Simulation summary

Formula & Space group & Functional & Remark & Mean Grüneisen parameter at 300 K & experiment \\
\hline
NaLiS & F-43m, no. 216 & GGA-PBEsol & doubtful & 1.503 & - \\
Mo & Im-3m & GGA-PBEsol & doubtful & 1.654 & Grüneisen parameter 1.6 (bcc, 293 K) \\